| Crystal | Symmetry | Method | Result |
|---|---|---|---|
| tetragonal AlTaHf₂ | P4/mmm, tetragonal | r2SCAN | unit cell volume (Z = 1) 77.01 Å³ |
| monoclinic Bi₂Sb₂Se₃TeS₂ | Pm, monoclinic | PET-MAD-S 1.6+D3(BJ) (machine-learned potential) | unit cell volume 279.6 Å³; number of formula units Z 1 |
| tetragonal CoSnPF | P4/mmm, tetragonal | PBEsol | unit cell volume 66.54 Å³; number of formula units Z 1; volume per atom 16.64 Å³ |
| TlV3O6(SeO3)2 | P63 | r2SCAN+rVV10 | unit cell volume 487.1 Å³; number of formula units Z 2; volume per atom 13.53 Å³ |
| rhombohedral Ni₃Co₂Si₁₀ | R-3m, rhombohedral | GFN1-xTB (tight binding) | unit cell volume (hexagonal axes) 646.0 Å³; number of formula units Z 3 |
| tetragonal TaSi₂C₃ | I-4m2, tetragonal | r2SCAN | unit cell volume (12 atoms) 139.8 Å³ |
| tetragonal Ga₅P₃As₂ | I-4m2, tetragonal | PBEsol | unit cell volume 421.8 Å³; number of formula units Z 2 |
| chalcopyrite AlCuTe₂ | - | PET-OMat-S (machine-learned potential) | unit cell volume (Z = 4) 447.6 Å³; volume per atom 27.98 Å³ |